{"compound": "Pd2AgSe", "space_group": "Cmcm", "method": "r²SCAN", "energy above hull [meV/atom]": 106, "cohesive energy [eV/atom]": 3.53, "states at Fermi level [per eV per atom]": 0.55, "unenhanced Sommerfeld coefficient [mJ/(mol K²)]": 5.20, "density [g/cm³]": 9.63}
{"compound": "LaIr2Sb2", "space_group": "P4/nmm, no. 129", "method": "r²SCAN", "energy above hull [meV/atom]": 21, "cohesive energy [eV/atom]": 5.41, "states at Fermi level [per eV per atom]": 0.58, "unenhanced Sommerfeld coefficient [mJ/(mol K²)]": 6.80, "density [g/cm³]": 11.62, "formation energy with spin-orbit coupling [eV/atom]": -0.732}
{"compound": "Ca2Pt2In3Sn", "space_group": "Cm, no. 8", "method": "r²SCAN", "energy above hull [meV/atom]": 0.0, "cohesive energy [eV/atom]": 4.07, "states at Fermi level [per eV per atom]": 0.33, "unenhanced Sommerfeld coefficient [mJ/(mol K²)]": 6.24, "density [g/cm³]": 8.56, "formation energy with spin-orbit coupling [eV/atom]": -0.812}
{"compound": "KCuPuSeS2", "space_group": "P21/m, no. 11", "method": "r2SCAN+rVV10", "energy above hull [meV/atom]": 42, "cohesive energy [eV/atom]": 4.34, "states at Fermi level [per eV per atom]": 0.46, "unenhanced Sommerfeld coefficient [mJ/(mol K²)]": 6.48, "density [g/cm³]": 5.41, "formation energy with spin-orbit coupling [eV/atom]": -1.417}
{"compound": "Al0.45B0.39Si0.16O0.694N0.591 glass", "method": "r2SCAN+rVV10", "remark": "a learned potential made the glass", "vibrational entropy at 300 K [k_B per atom]": 1.37, "zero-point energy [meV/atom]": 112}
{"compound": "Ti4Cu2O", "space_group": "Fd-3m, no. 227", "method": "r²SCAN", "specific heat at 300 K [J/(g K)]": 0.475, "electrons part of heat capacity [J/(mol K)]": 2.8}
{"compound": "Cu2PtAl", "space_group": "F-43m, no. 216", "method": "r²SCAN", "energy above hull [meV/atom]": 68, "cohesive energy [eV/atom]": 4.75, "states at Fermi level [per eV per atom]": 0.30, "unenhanced Sommerfeld coefficient [mJ/(mol K²)]": 2.88, "density [g/cm³]": 11.09, "formation energy with spin-orbit coupling [eV/atom]": -0.474}
{"compound": "WCr2Ga", "space_group": "P4/mmm, no. 123", "method": "r²SCAN", "energy above hull [meV/atom]": 121, "cohesive energy [eV/atom]": 4.39, "states at Fermi level [per eV per atom]": 0.18, "unenhanced Sommerfeld coefficient [mJ/(mol K²)]": 1.72, "density [g/cm³]": 10.8, "formation energy with spin-orbit coupling [eV/atom]": 0.061}
{"compound": "Cu2In3Ga", "space_group": "P-4m2, no. 115", "method": "r²SCAN", "energy above hull [meV/atom]": 28, "cohesive energy [eV/atom]": 3.03, "states at Fermi level [per eV per atom]": 0.31, "unenhanced Sommerfeld coefficient [mJ/(mol K²)]": 4.44, "density [g/cm³]": 7.63}
{"compound": "CaCo2Si2", "space_group": "I4/mmm", "method": "r²SCAN", "energy above hull [meV/atom]": 0.0, "cohesive energy [eV/atom]": 4.72, "states at Fermi level [per eV per atom]": 0.32, "unenhanced Sommerfeld coefficient [mJ/(mol K²)]": 3.80, "density [g/cm³]": 4.81}
{"compound": "La8AuIn2", "space_group": "C2/m, no. 12", "method": "r²SCAN", "energy above hull [meV/atom]": 34, "cohesive energy [eV/atom]": 4.03, "states at Fermi level [per eV per atom]": 0.81, "unenhanced Sommerfeld coefficient [mJ/(mol K²)]": 21.1, "density [g/cm³]": 7.10, "formation energy with spin-orbit coupling [eV/atom]": -0.430}
{"compound": "VNi5Cu2", "space_group": "I4/mmm, no. 139", "method": "r²SCAN", "energy above hull [meV/atom]": 21, "cohesive energy [eV/atom]": 4.56, "states at Fermi level [per eV per atom]": 0.52, "unenhanced Sommerfeld coefficient [mJ/(mol K²)]": 9.84, "density [g/cm³]": 9.00}